Simulation summary

Crystal  Symmetry  Method  Result
Ru6AlSi5  Immm  r2SCAN  mean Bader atomic volume of ruthenium 16.0 Å^3; mean Bader atomic volume of aluminum 4.3 Å^3; mean Bader atomic volume of silicon 9.7 Å^3
Ba2PaAmO6  R-3m  r2SCAN  effective mass of electrons in the (001) plane 8.6 m_e; electron effective mass along c 29 m_e